First-principles data

[r2SCAN+rVV10 with HSE06 band edges] trigonal GeO2(10-10) with a monoclinic Nb2O5(100) overlayer: valence-band edge of Nb2O5 above that of GeO2 = 1.25 eV, conduction-band edge of Nb2O5 above that of GeO2 = -0.08 eV
[r2SCAN+rVV10 with HSE06 band edges] cubic NbRuSb(110) with a cubic MnS(100) overlayer: valence-band edge of MnS above that of NbRuSb = -0.87 eV, conduction-band edge of MnS above that of NbRuSb = 0.95 eV